First-principles data

BiLaNaKO5 (P4/nmm) by r²SCAN => density of states effective mass for electrons 0.50 m_0, CB effective density of states at 300 K 8.9e+18 per cm³, energy separation between the two lowest conduction bands 0.70 eV, effective mass of a hole (m*h) 2.6 m_0, hole density-of-states effective mass 12 m_0, effective density of states at the valence band edge at 300 K 9.9e+20 per cm³
Sc5CuTe8 (F-43m) by r²SCAN+rVV10 => density of states effective mass for electrons 0.55 m_0, CB effective density of states at 300 K 1e+19 per cm³, energy separation between the two lowest conduction bands 0.17 eV, effective mass of a hole (m*h) 0.98 m_0, hole density-of-states effective mass 2.1 m_0, effective density of states at the valence band edge at 300 K 7.7e+19 per cm³
IrCuCsBr6 (C2) by r²SCAN+rVV10 => density of states effective mass for electrons 5.4 m_0, CB effective density of states at 300 K 3.2e+20 per cm³, separation between the lowest conduction band and the next one of the same spin 1.85 eV, spin splitting between the conduction band edges 1.88 eV, effective mass of a hole (m*h) 8.7 m_0, hole density-of-states effective mass 8.6 m_0
C22H24N2O6S (P1) by r²SCAN+rVV10 => density of states effective mass for electrons 14 m_0, CB effective density of states at 300 K 1.4e+21 per cm³, energy separation between the two lowest conduction bands 1.41 eV, effective mass of a hole (m*h) 25 m_0, hole density-of-states effective mass 16 m_0, effective density of states at the valence band edge at 300 K 1.6e+21 per cm³